Task: estimate the r²SCAN result for simple cubic Bi (Pm3̄m, cubic).
Answer: volume of the unit cell 34.48 Å³, number of atoms in the cell 1 and volume per atom 34.48 Å³

Q: What does PET-OMat-S (machine-learned potential) give for NiTa₂ (I4/mmm, tetragonal)?
A: The cell volume V (Z = 2) is 94.16 Å³.

Q: What does GGA-PBE give for CrPrC₂ (P4₁, tetragonal)?
A: The volume of the conventional unit cell (16 atoms) is 227.7 Å³.

Q: What does r2SCAN+rVV10 give for Nd₄PoTe₅ (Pmc2₁, orthorhombic)?
A: The volume of the unit cell (20 atoms) is 658.0 Å³.

Task: estimate the SCAN result for AlInPd (F4̄3m, cubic).
Answer: unit-cell volume 230.0 Å³ and number of atoms in the cell 12

Q: What does MS0 give for Al₂GaInSb₄ (P4̄2m, tetragonal)?
A: The cell volume V is 245.5 Å³ and the number of formula units Z is 1.

Task: estimate the r²SCAN result for Y3ZrRh4 (P4/mmm).
Answer: unit cell volume 155.4 Å³ and number of atoms in the cell 8

Q: What does LDA give for open-framework Si (Si24)?
A: The unit cell volume (24 atoms) is 509.8 Å³ and the volume per atom is 21.24 Å³.